Simulation summary

| compound | space group | case | measured | functional | remark | result |
|---|---|---|---|---|---|---|
| Mo3Zn3N | No. 227 | - | - | DFT (r2SCAN) | - | EFG tensor eigenvalue Vzz for Mo 3.50 ×10²¹ V/m²; electric field gradient asymmetry η at the molybdenum nucleus 0.44; Mo quadrupolar coupling constant CQ (absolute value) 1.86 MHz; Mo NQR frequency ν_NQR (highest line) 0.539 MHz; EFG tensor eigenvalue Vzz for N 0.23 ×10²¹ V/m²; electric field gradient asymmetry η at the nitrogen nucleus 0.00 |
| TaNb4VC3 | No. 8 | - | - | DFT (r2SCAN) | - | atomic volume 13.5 Å³ per atom |
| Sc2Pd3In | P-3m1 | - | - | DFT (r2SCAN) | - | Sc 3d orbital occupancy per atom 1.7; occupied Sc 3d band centre relative to EF -2.51 eV; Pd 4d orbital occupancy per atom 9.3; occupied Pd 4d band centre relative to EF -3.50 eV; In 5s orbital occupancy per atom 1.2; occupied In 5s band centre relative to EF -6.24 eV |
| La4Rh2Pd | No. 122 | - | - | DFT (r2SCAN) | - | resistivity–mean free path product along the worst axis 99.1 ×10⁻¹⁶ Ω m² |
| NaBiHf2O6 | No. 44 | - | - | vdW-DF3-opt1 | without LO-TO splitting | top zone-centre optical mode 792 1/cm |
| NaNbN2 | R-3m | - | - | HSE06+SOC | - | relaxation-time-normalized electrical conductivity of the undoped crystal parallel to the a axis at 900 K 0.00016 ×10¹⁸ per Ω m s; intrinsic electrical conductivity in the c direction divided by the relaxation time at 900 K 3.6e-05 ×10¹⁸ per Ω m s |
| Ta3Ca electrode on amorphous SiO2 | - | - | - | r²SCAN with HSE06 band edges | a learned potential made the glass; doubtful | hole injection barrier 6.138 eV |
| Cu (100) (Fm-3m) on top of SrCO3 (101) (Pnma) | - | - | - | r²SCAN+rVV10 | - | minimum interfacial distance 2.12 Å; interfacial dipole energy 1.45 eV |
| CrIrO5 | C2 | double counting: following, bands: pbesol, kelvin: 600 | - | PBEsol+DMFT at 600 K | - | smaller of the magnetic-ion shares of the valence and conduction band edge states in DMFT, taken as 0 when no gap exists or a wide band sets it 0.00 % |
| Nb2Mo2AlC3 | No. 194 | Cd(Al), 16.7% Cd | - | DFT (r2SCAN) | - | a 3.124 Å; lattice parameter c 23.77 Å; ⟨d⟩ from the doped site to its 12 NNs 3.038 Å; change in average atomic volume 0.653 % |
| Ag5Br2Cl5 | No. 2 | - | - | r²SCAN+rVV10 | - | enthalpy of formation -0.57 eV atom⁻¹ |
| Ta4Pt5Ge5(110) surface | No. 82 | - | - | DFT (r2SCAN) | - | E_vac − E_VBM 4.75 eV |
| Zr5Co4Pt | P4/mmm | - | - | DFT (r2SCAN) | - | resistivity–mean free path product along the worst axis 42.9 ×10⁻¹⁶ Ω m² |
| Li4GeS4 | Pnma | - | band gap 4.13 eV (orthorhombic) | DFT (r2SCAN) | - | calculated smallest direct gap 3.04 eV |
| La2InTe | No. 63 | - | - | hybrid DFT (HSE06) | - | atomic volume 33.5 Å³ per atom |
| CsMnZr6I14 | No. 64 | - | - | r²SCAN+rVV10 | - | density of states effective mass for electrons 3.0 m₀; Nc at 300 K 1.3e+20 cm⁻³; splitting between the lowest and second-lowest conduction bands 0.00 eV; hole effective mass mp* 15 m₀; m*_DOS,h 6.7 m₀; effective density of states in the valence band at 300 K 4.3e+20 cm⁻³ |
| CaLa2Cu3 | P4/mmm | - | - | DFT (r2SCAN) | - | absorptive part of the interband relative permittivity at 3 eV 8.1; absorptive part of the interband relative permittivity at 5 eV 7.6 |
| Ti2FePdBi2 | No. 122 | - | - | DFT (r2SCAN) | - | T_MFA 1260 K; Curie-Weiss temperature θCW -3900 K; magnon bandwidth W 777 meV |
| Zr3IrC | No. 63 | - | - | DFT (r2SCAN) | - | mean net atomic charge of Zr from Bader analysis 1.55 e; mean net atomic charge of Ir from Bader analysis -2.47 e; mean net atomic charge of C from Bader analysis -2.17 e |
| TaNb2V2N5 | P3m1 | - | - | SevenNet-l3i5 (machine-learned potential) | - | isotropic shear modulus μ (Hill approximation) 68.28 GPa; Young's modulus E in the Hill approximation 189.3 GPa; c11 433.0 GPa; c12 242.9 GPa; c13 104.3 GPa; c33 736.8 GPa |
| Ca3In2 | P42/mnm | - | - | DFT (r2SCAN) | - | EFG tensor eigenvalue Vzz for In 7.24 ×10²¹ V/m²; electric field gradient asymmetry η at the indium nucleus 0.23; In quadrupolar coupling constant CQ (absolute value) 135 MHz; In NQR frequency ν_NQR (highest line) 22.4 MHz |
| KCu2TaS4 | No. 40 | - | - | DFT (r2SCAN) | - | CBM effective mass 2.00 m₀ |
| Hf3Fe4Al | P4/mmm | - | - | DFT (r2SCAN) | - | mean net atomic charge of Hf from Bader analysis 1.25 e; mean net atomic charge of Fe from Bader analysis -1.29 e; mean net atomic charge of Al from Bader analysis 1.39 e |
| AgMg2GeSe4 | No. 121 | - | - | r²SCAN+rVV10 | - | first-neighbor distance r(Ge–Se) 2.53 Å; first-neighbor distance r(Mg–Se) 2.57 Å; first-neighbor distance r(Ag–Se) 2.64 Å |